rhombohedral HfTa3Nb3C7 in R3m, no. 160, at a pressure of 5 GPa / DFT-r2SCAN / lattice constant a: 3.163 Å / lattice constant c: 54.23 Å / density: 11.50 g/cm³ / mean distance to the nearest neighbour: 2.225 Å / shortest distance from Ta to its first shell of neighbours: 2.211 Å / longest distance from Ta to its first shell of neighbours: 2.236 Å